Calculated properties

Formula	Space group	Case	Theory	Remark	Result
K₂Ag₂ZrS₄	C222, #21	-	GGA-PBEsol	doubtful	directionally averaged hole effective mass (harmonic mean) 1.227 m_e
Ca2Ni2Rh3B4	Fmmm	-	r²SCAN	-	principal component of the electric field gradient at the calcium site 3.35 ×10²¹ V/m²; Ca quadrupolar asymmetry parameter η_Q 0.65; Ca quadrupolar coupling constant C_Q (absolute value) 3.31 MHz; frequency of the uppermost Ca NQR line 0.677 MHz; principal component of the electric field gradient at the nickel site 2.31 ×10²¹ V/m²; Ni quadrupolar asymmetry parameter η_Q 0.07
β-Ga2O3	C2/m	F on O's site, site 4i at 0.16 0 0.61, in the growth that favours it most	r²SCAN with HSE06 band edges	-	energy of defect formation with the Fermi level at the gap centre -0.92 eV
HfTi2Sn	Pmmm	-	HSE	-	average DOS within approximately ±0.2 eV of the Fermi level 0.583 states/eV per atom; average Fermi velocity 4.023 10⁵ m/s; Voigt–Reuss–Hill shear modulus 63.53 GPa; aggregate Young's modulus Y (VRH) 161.9 GPa; VRH Poisson's ratio 0.274; isotropic aggregate V_P 4.908 km s⁻¹
CdZnO2	Pna21	-	r²SCAN with spin–orbit coupling	The undoped crystal's own electrons and holes change the coefficient by 10 μV/K or more up to 10¹⁹ per cm³ at 600 K and up to 10²⁰ at 900 K, and the second set's often at heavier doping and lower temperature too. Those values, of which some even have their sign reversed, hang on the gap, and on giving electrons and holes the same relaxation time. r2SCAN usually makes a gap too narrow. HSE06 gives these bands a gap of 1.59 eV	Seebeck coefficient S_c of the undoped material at 300 K -711 uV/K; Seebeck coefficient S_c of the undoped material at 600 K -343 uV/K; Seebeck coefficient S_c of the undoped material at 900 K -228 uV/K
AgBSe₂	Pna2₁, #33	-	r²SCAN	-	electron effective mass m_n* (density of states) 0.17 m_e; conduction band effective density of states N_c at 300 K 1.8e+18 cm^-3; energy offset of the second conduction band from the first 0.38 eV; effective mass of holes 0.48 m_e; m_dh* 0.75 m_e; effective density of states at the valence band edge at 300 K 1.6e+19 cm^-3
Rb₂SnCl₆(110) [Fm-3m] with an AlInAs₂(100) [P-4m2] [zincblende (110)] overlayer	-	-	r²SCAN+rVV10 with HSE06 band edges	-	valence band offset ΔE_v (positive if lower in Rb₂SnCl₆) 3.79 eV; conduction band offset ΔE_c (positive if lower in Rb₂SnCl₆) 1.42 eV
MgUF₅	C2/c, #15	-	r²SCAN+U	-	onset of opposite-spin states below the top of the valence band 5.69 eV; conduction band edge splitting ΔE_c between spin channels 0.14 eV
Rb3Ce2PaS6	C2/m	-	r²SCAN+rVV10	-	density of states at the Fermi level 0.57 per eV per atom
BeGaI₃	Ama2, #40	-	r²SCAN+rVV10	-	average Bader charge of Be 1.61 e; average Bader charge of Ga 0.57 e; average Bader charge of I -0.73 e
zirconium pentatelluride	Cmcm, #63	-	HSE06 with spin–orbit coupling	-	intrinsic σ/τ along c at 300 K 0.58 ×10¹⁸ per Ω m s; intrinsic σ/τ along c at 600 K 4.2 ×10¹⁸ per Ω m s; intrinsic σ/τ along c at 900 K 12 ×10¹⁸ per Ω m s
PbAl₂GeO₆	C2/c, #15	-	HSE	-	calculated minimum direct band gap 5.18 eV; calculated band gap with SOC 4.68 eV; calculated E_g^dir (with SOC) 4.71 eV
film of Sn(101) [I4₁/amd] on P(010) [Cmce]	-	-	r²SCAN+rVV10	-	minimum distance across the interface d_min 3.09 Å; dipole potential step across the interface -0.42 eV
SrGa2(P2O7)2	P-1	-	r²SCAN with spin–orbit coupling	-	spin-orbit-induced spin splitting in the valence band 0.00 meV; VB spin-splitting coefficient α 0.00 eV Å; CB spin splitting 0.00 meV; spin-splitting parameter α of the conduction band 0.00 eV Å
Ca₃Ni₂Pt₇	R-3m, #166	-	r²SCAN	metallic, and in good metals electrons carry most of the heat	B/G 2.32; longitudinal wave velocity 4.37 km s⁻¹; shear-wave speed c_s 2.28 km s⁻¹; Debye velocity 2.56 km s⁻¹; characteristic Debye temperature Θ 293 K; minimum lattice thermal conductivity κ_min 0.74 W/m-K
a-Na₀.₂₂₂₂Si₀.₂₂₂₂O₀.₅₅₅₆	-	Fe atom occupying a Si site (FeSi), mean over sites	HSE	this method missed its lab check; a learned potential made the glass; HSE06 spreads holes too much in silica	ε_vert(-2→-1) − E_VBM 2.78 eV; -2 → -1 charge transition level below the conduction band bottom, atoms fixed in the relaxed structure of charge state -2 2.44 eV
Ca2IrRh3	R-3m	Pt substituting for Ir, 1 in 4	LDA (VWN)	-	average DOS within approximately ±0.4 eV of the Fermi level 1.082 states/eV per atom
Eu4OCl6	P63mc	at 300 K	r²SCAN+rVV10	-	100 × F_cubic/F_harmonic at classical thermal displacements 21; four-phonon share of heat-carrying phonon scattering in per cent 12; percentage contribution of tunneling to thermal conductivity 20
MoZnGa2Ge	C2/m	-	r²SCAN	-	net spin moment 0.0 μB per atom
ordered ZnS₀.₈Te₀.₂	I-4m2, #119	-	r²SCAN	-	lowest zone-center optical phonon frequency (negative if imaginary) 52.11 cm^-1; ⟨ε_∞⟩ 5.978; long-wavelength index of refraction (isotropic average) 2.445
YAsS₄	P-1, #2	-	r²SCAN+rVV10 shifted to the HSE06 gap	-	calculated absorption onset energy minus bandgap 0.36 eV; photon energy at which the direct absorption coefficient reaches 10 μm⁻¹ 3.45 eV; direct absorption coefficient at 589 nm 0.00 per μm; ideal solar cell efficiency for a 0.5 μm thick absorber with direct absorption only 9.1 %
Ag6Au5Bi	Cmmm	-	r²SCAN	-	formation energy 0.0 eV/atom
Mg31ZnO32	Pm-3m	at 600 K	r²SCAN	-	phonon frequency below which 50% of the heat is carried for a grain size of 100 nm 219 cm^-1; phonon frequency below which 90% of the heat is carried for a grain size of 100 nm 451 cm^-1
BaPt₂Se₃	P4₁2₁2, #92	-	r²SCAN+rVV10	-	first-neighbor distance r(Pt–Se) 2.39 Å; first-neighbor distance r(Ba–Se) 3.39 Å